double perovskite Cs2NaErCl6, V_Er defect, at the chemical potential limit most favorable to the defect
functional: r2SCAN+rVV10 with HSE06 band edges
remark: further charges may be stable
E_form at the VBM (q = +3): 1.67 eV
E_form at the VBM (q = +2): 2.11 eV
E_form at the VBM (q = +1): 2.42 eV
E_form at the VBM (q = 0): 4.41 eV
E_form at the VBM (q = -1): 6.30 eV
E_form at the VBM (q = -2): 8.24 eV

(010) Ca6S5 surface in C2/m, 6.0 Å thick
functional: HISS
remark: doubtful: it includes the strain energy of another functional's geometry
surface energy: 1.06 J/m²

Mn3In2Sb3O14 in C2/m
functional: r2SCAN+U shifted to the HSE06 gap
refractive index extrapolated to infinite wavelength: 2.00
optical dielectric constant: 4.01
n at 589 nm: 2.05
long-wavelength Δn: 0.066
birefringence (λ = 589 nm): 0.069
photon energy at which the direct absorption coefficient reaches 1 μm⁻¹: 2.91 eV

Bi12TiO20 in I23
functional: optB88-vdW
ΔH_f: -1.56 eV atom⁻¹

anatase TiO2 in I41/amd, nearest-neighbor V_O–Al_Ti pair
functional: DFT-HSE06
magnetic moment (q = +2): 1 μB
magnetic moment (q = +1): 0 μB

ScAgO2 in P63/mmc, biaxially strained by +0.5% in the (0001) plane
functional: DFT-r2SCAN
volume: 14.0 Å^3/atom

TiCu4 in Pnma
functional: DFT-r2SCAN
average Ti Bader charge: 1.41 e
average Cu Bader charge: -0.35 e

CaPdCu2Ga4 in R-3m
functional: DFT-r2SCAN
imaginary part of the interband dielectric function at 3 eV: 13
imaginary part of the interband dielectric function at 5 eV: 6.9